Boltzmann equation in r2SCAN, with Be's mass set to 27 gives Be2GeSiN4 (I-42m) (temperature: 300, mass of: Be, mass: 27.0) an average lattice thermal conductivity at 300 K (BTE, r2SCAN) with the atomic mass of one element changed of 73.56 W/(m·K), a lattice thermal conductivity along the most conductive direction at 300 K (BTE, r2SCAN, atomic mass of one element changed) of 77.10 W/(m·K), a r2SCAN BTE phonon thermal conductivity κ$_{ph}$ in the direction of poorest heat conduction at 300 K, with one element assigned a different mass of 66.47 W/(m·K), a lattice thermal conductivity anisotropy κ$_{max}$/κ$_{min}$ at 300 K with one element's mass changed (BTE, r2SCAN) of 1.16, an orientationally averaged lattice thermal conductivity κ$_l$ at 300 K with monoisotopic elements and mass substitution on one species (Peierls–Boltzmann equation, r2SCAN) of 78.95 W/(m·K) and a mean relative phonon linewidth at 300 K (BTE, r2SCAN, one element's mass changed) of 0.39 %.